Simulation summary

r²SCAN predicts that Hf₉C₄N₆ (P1̄) has a unit cell volume of 237.3 Å³, a number of formula units Z of 1 and a volume per atom of 12.49 Å³.
r²SCAN predicts that Zr₄NbC₅ (I4/mmm) has a conventional cell volume of 253.4 Å³ and a number of atoms in the cell of 20.
r²SCAN predicts that C₇HN (Pnma) has a volume of the conventional unit cell of 349.9 Å³ and a number of formula units Z of 4.
GGA-PBEsol gives YInGaN₃ (C2/m) a cell volume (Z = 4) of 295.4 Å³.
GGA-PBEsol predicts that Ta₃W₂ (R3̄m) has a cell volume (hexagonal axes) of 251.3 Å³, a number of formula units Z of 3 and a volume per atom of 16.75 Å³.
GGA-PBEsol predicts that ordered ScTe₀.₅S₀.₅ (R3m) has a volume of the unit cell (hexagonal axes, 12 atoms) of 243.9 Å³ and a volume per atom of 20.33 Å³.
SevenNet-0 (machine-learned potential) predicts that Ba₂TeO₅ (C2/c) has a unit cell volume of 533.0 Å³ and a number of atoms in the cell of 32.
GGA-PBEsol predicts that Ca₂PdAuP₂ (P6̄m2) has a volume of the unit cell of 119.3 Å³ and a number of atoms in the cell of 6.
N12 gives Mn₂Ge₂STe₃ (R3m) (remark: not the ground state) a unit-cell volume (hexagonal axes) of 512.3 Å³ and a number of atoms in the cell of 24.
EAM (force field) predicts that TaTi₂Co₆ (C222) has a unit cell volume (Z = 2) of 237.9 Å³.
r²SCAN gives In₄(P₂O₇)₃ (C2) a volume of the conventional unit cell of 848.8 Å³ and a number of formula units Z of 2.
PET-OMat-S+D3(BJ) (machine-learned potential) gives ScBr₂I (C2/m) a conventional cell volume (Z = 4) of 525.4 Å³ and a volume per atom of 32.84 Å³.